Computed values

C4H4O4N2 in P21/c by r2SCAN+rVV10 => mean on site force constant (C) 799 N/m, mean on site force constant (H) 231 N/m, mean on site force constant (O) 401 N/m, mean on site force constant (N) 890 N/m
Mg1 S3 Te3 Zn5 in #156 by TPSS => theoretical widest gap near the Fermi level 0.660 eV, theoretical gap between filled and empty levels 0.660 eV
Ba2 F6 Pd1 in #64, (100) surface plane, half a plane of Pd termination above 2 F, from the bulk band edges by DFT (r2SCAN) => surface electron affinity 5.00 eV
F1 Gd4 Na5 O16 Si4 in #82 by DFT (r2SCAN) => field gradient Vzz (F) -3.85 ×10²¹ V/m², field gradient's asymmetry (F) 0.00